DFT results

Zn4NaAs3 (space group No. 166)
functional: HSE06
computed band gap: 0.76 eV

pyrite-type cadmium peroxide
functional: HSE06
computed band gap: 3.15 eV